Simulation summary

Compound	Symmetry	Functional	Result
aluminate sodalite Sr₄Al₆O₁₂S	-	r2SCAN + SOC	spin-orbit-induced spin splitting in the valence band 0.00 meV; CB spin splitting 0.00 meV
rhombohedral Sr₂Mg₁₅Al₂	R3̄m, no. 166	r²SCAN	g(E_F) 0.33 per eV per atom